Simulation summary

At the r²SCAN level, Hf₆PtC₄ (Cmcm, No. 63) (remark: without scattering by electrons; metallic, and in good metals electrons carry most of the heat; the lattice part leaves out scattering by electrons, so may be too high) shows a κph,a (300 K, r2SCAN BTE) of 20.40 W m-1 K-1, a κL along b at 300 K (r2SCAN, phonon BTE) of 12.76 W m-1 K-1, a κph ∥ c (300 K, BTE, r2SCAN) of 8.40 W m-1 K-1, a r2SCAN-BTE orientationally averaged lattice thermal conductivity at 300 K in the isotopically pure limit of 14.57 W m-1 K-1 and a max. principal κL (300 K, BTE, r2SCAN) of 20.40 W m-1 K-1.
According to r²SCAN+rVV10, AuSeO₃ (P1̄, No. 2) has a κph,a (300 K, r2SCAN BTE) of 4.88 W m-1 K-1, a κL along b at 300 K (r2SCAN, phonon BTE) of 1.64 W m-1 K-1, a κph ∥ c (300 K, BTE, r2SCAN) of 3.30 W m-1 K-1, a mean free path above which phonons carry half of the heat at 300 K (Boltzmann transport, r²SCAN) of 11.7 nm, a r2SCAN-BTE orientationally averaged lattice thermal conductivity at 300 K in the isotopically pure limit of 3.41 W m-1 K-1 and a τ_4ph⁻¹/τ_tot⁻¹ for heat-carrying modes (r2SCAN-BTE, T = 300 K) of 13.0 %.
At the r²SCAN level, Ca(N₃)₂ (Fddd, No. 70) shows a κph,a (300 K, r2SCAN BTE) of 2.69 W m-1 K-1, a κL along b at 300 K (r2SCAN, phonon BTE) of 2.82 W m-1 K-1, a κph ∥ c (300 K, BTE, r2SCAN) of 1.72 W m-1 K-1, a mean free path above which phonons carry half of the heat at 300 K (Boltzmann transport, r²SCAN) of 5.5 nm, a r2SCAN-BTE orientationally averaged lattice thermal conductivity at 300 K in the isotopically pure limit of 2.41 W m-1 K-1 and a τ_4ph⁻¹/τ_tot⁻¹ for heat-carrying modes (r2SCAN-BTE, T = 300 K) of 34.0 %.
According to r²SCAN, Si has a κph,a (300 K, r2SCAN BTE) of 159.73 W m-1 K-1, a κL along b at 300 K (r2SCAN, phonon BTE) of 159.73 W m-1 K-1, a κph ∥ c (300 K, BTE, r2SCAN) of 159.73 W m-1 K-1, a mean free path above which phonons carry half of the heat at 300 K (Boltzmann transport, r²SCAN) of 446.2 nm, a r2SCAN-BTE orientationally averaged lattice thermal conductivity at 300 K in the isotopically pure limit of 169.50 W m-1 K-1 and a τ_4ph⁻¹/τ_tot⁻¹ for heat-carrying modes (r2SCAN-BTE, T = 300 K) of 7.1 %. In experiments on it, the thermal conductivity is 150 W/(m K) (bulk) and the thermal conductivity is 1.5 W/(cm K) (diamond).
According to r²SCAN, CaZn(CO₃)₂ (R3̄, No. 148) has a κph,a (300 K, r2SCAN BTE) of 4.51 W m-1 K-1, a κL along b at 300 K (r2SCAN, phonon BTE) of 4.51 W m-1 K-1, a κph ∥ c (300 K, BTE, r2SCAN) of 3.87 W m-1 K-1, a mean free path above which phonons carry half of the heat at 300 K (Boltzmann transport, r²SCAN) of 14.3 nm, a r2SCAN-BTE orientationally averaged lattice thermal conductivity at 300 K in the isotopically pure limit of 4.32 W m-1 K-1 and a τ_4ph⁻¹/τ_tot⁻¹ for heat-carrying modes (r2SCAN-BTE, T = 300 K) of 11.5 %.
At the r²SCAN level, Cu₃SbTe₄ (I4̄2m, No. 121) (remark: without scattering by electrons; metallic, and in good metals electrons carry most of the heat; the lattice part leaves out scattering by electrons, so may be too high) shows a κph,a (300 K, r2SCAN BTE) of 6.33 W m-1 K-1, a κL along b at 300 K (r2SCAN, phonon BTE) of 6.33 W m-1 K-1, a κph ∥ c (300 K, BTE, r2SCAN) of 5.13 W m-1 K-1, a r2SCAN-BTE orientationally averaged lattice thermal conductivity at 300 K in the isotopically pure limit of 6.01 W m-1 K-1 and a max. principal κL (300 K, BTE, r2SCAN) of 6.33 W m-1 K-1. In experiments on Cu3SbTe4 (phase not stated), the thermal conductivity is 5 W/(m K) (300 K).
At the r²SCAN level, ZnBeS2 (I-42d) shows a κph,a (300 K, r2SCAN BTE) of 21.27 W m-1 K-1, a κL along b at 300 K (r2SCAN, phonon BTE) of 21.27 W m-1 K-1, a κph ∥ c (300 K, BTE, r2SCAN) of 20.95 W m-1 K-1, a mean free path above which phonons carry half of the heat at 300 K (Boltzmann transport, r²SCAN) of 243.7 nm, a r2SCAN-BTE orientationally averaged lattice thermal conductivity at 300 K in the isotopically pure limit of 22.24 W m-1 K-1 and a τ_4ph⁻¹/τ_tot⁻¹ for heat-carrying modes (r2SCAN-BTE, T = 300 K) of 7.0 %.